First-principles data

Calculations on hexagonal MoZrP (space group P-62m, hexagonal) with DFT-r2SCAN (remark: metallic, and in good metals electrons carry most of the heat) yield an electronic thermal conductivity κe at 300 K estimated using the Wiedemann-Franz law of 14 W m-1 K-1, a B/G of 1.71, a compressional wave velocity of 6.97 km/s, a transverse speed of sound of 4.00 km/s, an average sound velocity of 4.44 km/s, a Debye temperature TD of 525 K and an amorphous limit of the lattice thermal conductivity of 1.3 W m-1 K-1. Calculations on Sr3MgTa2O9 (space group P-3m1) with DFT-HSE06 yield a theoretical smallest direct band-gap energy Eg,dir of 5.12 eV. Calculations on a (110)-oriented surface of tetragonal Cu2AgAsS4 (space group I-42m, tetragonal) (outermost layer AgAsS2, subsurface S, from the bulk band edges) with DFT-r2SCAN yield a surface ionisation energy of 5.70 eV. With r2SCAN+rVV10, we obtain for monoclinic Sr3RbBr7 (space group C2/m, monoclinic) an energy above the convex hull of 58 meV/atom, a cohesive energy Ec of 3.86 eV atom⁻¹ and a mass density of 3.93 g/cm^3. Calculations on FeCr2O4 (space group I41/amd) with r2SCAN+U yield an energy above the convex hull of 0.0 meV/atom and a mass density of 5.02 g/cm^3. Experimentally, FeCr2O4 (chromite, spinel, Fd-3m) has a density of 5.09 g/cm³ (X-ray density). With r2SCAN+rVV10 with HSE06 band edges, we obtain for Cr_Ge in monoclinic CdAg2GeTe3Se (space group Cm, monoclinic) (at the chemical potential limit most favorable to the defect) (remark: further charges may be stable) a ΔEf(q = +1) with the Fermi energy at the VBM of 1.84 eV, a ΔEf(q = 0) with the Fermi energy at the VBM of 1.53 eV, a ΔEf(q = -1) with the Fermi energy at the VBM of 2.11 eV and a ΔEf(q = -2) with the Fermi energy at the VBM of 3.22 eV. Calculations on tetragonal Sc4Sr2As3O2 (space group I4/mmm, tetragonal) with DFT-r2SCAN yield a formation energy from the elements of -2.06 eV atom⁻¹. Calculations on tetragonal CuNb2 (space group I4/mcm, tetragonal) (cell parameters taken from Nb2Pt) with DFT-r2SCAN yield a ⟨dNN⟩ of 2.701 angstrom and an average distance from the Cu site to its 10 nearest neighbors of 2.720 angstrom. Calculations on Ni5SnSi (space group P4/mmm) with DFT-r2SCAN yield a CIE L* of 81, a CIELAB a* of 2, a CIELAB yellow-blue coordinate b* of 8 and a C* of 8. With PET-OMat-S (machine-learned potential), we obtain for orthorhombic AlGaB2As4 (space group Ima2, orthorhombic) a formation energy from the elements of 0.00 eV atom⁻¹. Calculations on Al3Cr4Zr2C3 i-MAX phase with DFT-r2SCAN yield a single-crystal elastic constant C44 of 129 GPa, a single-crystal elastic constant C55 of 129 GPa, a single-crystal elastic constant C66 of 137 GPa, a single-crystal elastic constant C15 of -1.6 GPa, a single-crystal elastic constant C25 of -4.2 GPa and a single-crystal elastic constant C35 of -2.1 GPa. With r2SCAN+rVV10, we obtain for orthorhombic Bi2MgBaRb2 (space group Pmc21, orthorhombic) an absolute value of eQV_zz/h at the magnesium nucleus of 3.31 MHz and a highest Mg NQR frequency of 0.939 MHz. With r2SCAN+U, we obtain for Na3Sc3VO8 (space group R-3m) an energy above the convex hull of 46 meV/atom and a mass density of 3.52 g/cm^3. Calculations on Sc3Rh2PdSn3 (space group P-62m) with DFT-r2SCAN yield an unscreened intraband plasma energy of 3.05 eV, a lowest bare plasma energy over all polarisations of 1.83 eV, a lowest bulk plasmon energy of 12.87 eV, a solar absorptance αs (opaque) of 47 %, a light transmittance τv of a 10 nm layer of 23 % and a hyperbolic bandwidth of 0.41 eV. Calculations on SiO2(101) [P41212]/SnO2(101) [P42/mnm], fit 3 with r2SCAN+rVV10 yield a shortest interatomic distance across the interface of 1.65 angstrom. With DFT-PBEsol, we obtain for hexagonal Al5Mg (space group P-62m, hexagonal) (cell parameters taken from MgGa5) (remark: doubtful) a room-temperature resistivity of 6.2 micro-ohm cm. Calculations on tetragonal SnGa5Ag (space group P4/mmm, tetragonal) with DFT-r2SCAN yield a R at λ = 450 nm of 84 %, a R at λ = 550 nm of 84 %, a R at λ = 633 nm of 84 % and a R at λ = 650 nm of 85 %. With r2SCAN and r2SCAN+rVV10, we obtain for BiTeI (space group P3m1) a highest LO frequency of the IR-active modes of 156 cm^-1. With HISS, we obtain for trigonal Bi2Cd2Ra (space group P-3m1, trigonal) a V/N of 35.7 Å³/atom. With r2SCANh, we obtain for HfAu3 (space group Pmmn) a formation energy from the elements of -0.51 eV atom⁻¹. With DFT-PBEsol, we obtain for Mg substituting for Si (site 3 of 3) in 6H-SiC (space group P63mc) (1 in 24) (remark: doubtful: the moment doesn't fit the electron count, so bands are partly filled on this k-mesh) a net spin magnetic moment per cell of 0.625 μ_B and a maximum spin magnetic moment on a single atom of 0.092 μ_B. Calculations on rhombohedral CsBrF6 (space group R-3, rhombohedral) with DFT-r2SCAN yield an electron effective mass of 7.10 m₀. Calculations on tetragonal InCu2Ti2 (space group P4/mbm, tetragonal) with DFT-r2SCAN yield a shortest Cu–Cu bond length of 2.47 angstrom, a first-neighbor distance r(Ti–Cu) of 2.60 angstrom and a first-neighbor distance r(Cu–In) of 2.77 angstrom. With r2SCAN+rVV10, we obtain for monoclinic VTiSe4 (space group P2/m, monoclinic) a magnetic moment on the titanium atom of 0.10 μ_B and a magnetic moment on the vanadium atom of 1.32 μ_B.